1. SrTi0.25Ru0.75O3 (Pm-3m), random alloy: r²SCAN mean separation between nearest-neighbor titanium and oxygen atoms 1.96 Å, mean separation between nearest-neighbor ruthenium and oxygen atoms 1.98 Å
2. orthorhombic SiSe2 (Ibam), holes: r2SCAN with spin–orbit coupling maximum power factor divided by relaxation time at 300 K 11 ×10¹⁰ W/(m K² s), maximum power factor divided by relaxation time at 600 K 24 ×10¹⁰ W/(m K² s), maximum power factor divided by relaxation time at 900 K 32 ×10¹⁰ W/(m K² s)